According to DFT (PBEsol), CoGaSn intermetallic in F$\bar{4}$3m, no. 216 has a unit-cell volume of 200.7 Å³ and a number of formula units Z of 4. According to r2SCAN meta-GGA, ScNi4Ge in Cmmm has a unit-cell volume (Z = 2) of 155.4 Å³ and a volume per atom of 12.95 Å³. According to r2SCAN meta-GGA, ScAg$_{3}$Zn$_{8}$ intermetallic in P3m1, no. 156 has a unit-cell volume (Z = 1) of 185.0 Å³. According to HSEsol, CdI2-type VCl2 in P-3m1 has a unit-cell volume of 68.58 Å³, a number of formula units Z of 1 and a volume per atom of 22.86 Å³. At the r2SCAN meta-GGA level, the sodium praseodymium technetium oxide NaPrTc$_{2}$O$_{6}$ in R32, no. 155 shows a unit-cell volume (hexagonal axes) of 355.8 Å³ and a number of atoms in the cell of 30. According to r2SCAN meta-GGA, CuHfO3 in P21 has a unit-cell volume (80 atoms) of 927.2 Å³. According to rVV10, Ca$_{2}$AuZn$_{3}$ intermetallic in R$\bar{3}$m, no. 166 has a unit-cell volume (hexagonal axes) of 371.7 Å³ and a number of formula units Z of 3. According to DFT-LDA, Pb2SnS2Se in Imm2 has a unit-cell volume of 298.5 Å³ and a number of formula units Z of 2. At the rMS-RPBEl level, Sr2PdPtO6 in #149 shows a unit-cell volume (Z = 1) of 159.3 Å³ and a volume per atom of 15.93 Å³. According to r2SCAN meta-GGA, CsYIn2Cl6 in R3 has a unit-cell volume (hexagonal axes) of 1071 Å³ and a number of formula units Z of 3. According to PET-OMAD-S (machine-learned potential), CdZn2S3 in I-4m2 has a unit-cell volume of 251.2 Å³, a number of formula units Z of 2 and a volume per atom of 20.93 Å³. At the DFT (PBEsol) level, PaAl$_{3}$ intermetallic in P6$_{3}$/mmc, no. 194 shows a unit-cell volume of 153.0 Å³ and a number of atoms in the cell of 8. According to DFT (PBEsol), Pd6Ge2As in P-62m has a unit-cell volume of 132.9 Å³ and a number of atoms in the cell of 9. According to EAM (force field), Fe$_{2}$CoPt$_{6}$Ni$_{3}$ intermetallic in C2/m, no. 12 has a unit-cell volume (24 atoms) of 305.4 Å³. At the DFT (PBE) level, TiIrBe$_{2}$ intermetallic in Fm$\bar{3}$m, no. 225 shows a unit-cell volume of 183.0 Å³ and a number of formula units Z of 4. According to DFT (PBE), Ga2AlAs3 in P3m1 has a unit-cell volume of 284.1 Å³, a number of formula units Z of 2 and a volume per atom of 23.67 Å³. At the SG4 level, Ba$_{3}$SiO in I4/mcm, no. 140 shows a unit-cell volume of 588.6 Å³ and a number of atoms in the cell of 20. According to r2SCAN meta-GGA, Nb5V4S in Amm2 has a unit-cell volume (20 atoms) of 319.2 Å³. At the r²SCAN+rVV10 level, the potassium sodium palladium fluoride KNaPdF$_{4}$ in Pmmm, no. 47 shows a unit-cell volume (Z = 1) of 107.8 Å³ and a volume per atom of 15.40 Å³. At the DFT-LDA level, GeGa$_{2}$Te$_{4}$ in R3m, no. 160 shows a unit-cell volume (hexagonal axes) of 542.1 Å³ and a number of atoms in the cell of 21. At the r2SCAN meta-GGA level, the yttrium zirconium antimonide Y$_{5}$ZrSb$_{6}$ in C2/m, no. 12 shows a unit-cell volume (Z = 2) of 692.7 Å³. At the r2SCAN meta-GGA level, PSeO in I4/mmm, no. 139 shows a unit-cell volume (Z = 4) of 180.8 Å³. According to MACE-MPA-0 (machine-learned potential), Ti$_{5}$Al$_{2}$C$_{3}$ MAX phase has a unit-cell volume (hexagonal axes, 30 atoms) of 394.9 Å³ and a volume per atom of 13.16 Å³. According to r²SCAN+U, the cobalt iron vanadium oxide CoFeVO$_{5}$ in P$\bar{1}$, no. 2 has a unit-cell volume (Z = 4) of 360.3 Å³ and a volume per atom of 11.26 Å³. According to vdW-DF3-opt1, Hf$_{2}$Ru intermetallic in I4/mmm, no. 139 has a unit-cell volume of 107.8 Å³ and a number of atoms in the cell of 6. According to r2SCAN meta-GGA, ReO3 in P6/mmm has a unit-cell volume of 41.06 Å³, a number of atoms in the cell of 4 and a volume per atom of 10.27 Å³. At the r²SCAN+rVV10 level, the potassium copper antimonide K$_{5}$CuSb$_{2}$ in R$\bar{3}$m, no. 166 shows a unit-cell volume (hexagonal axes) of 838.3 Å³, a number of atoms in the cell of 24 and a volume per atom of 34.93 Å³. At the r²SCAN+rVV10 level, the potassium chromium silver arsenide K$_{4}$CrAgAs$_{3}$ in P2$_{1}$/m, no. 11 shows a unit-cell volume (Z = 2) of 541.8 Å³. At the r2SCAN meta-GGA level, the scandium technetium germanide Sc$_{2}$TcGe$_{2}$ in P4/mbm, no. 127 shows a unit-cell volume (10 atoms) of 173.6 Å³. According to r2SCAN meta-GGA, zircon-type PaGeO$_{4}$ has a unit-cell volume (Z = 4) of 335.0 Å³. At the HSE06 hybrid DFT level, Ta$_{2}$Mo$_{5}$ intermetallic in C2/m, no. 12 shows a unit-cell volume of 224.6 Å³ and a number of formula units Z of 2. According to rVV10, Zr4S7Se in Cm has a unit-cell volume of 564.0 Å³, a number of formula units Z of 2 and a volume per atom of 23.50 Å³.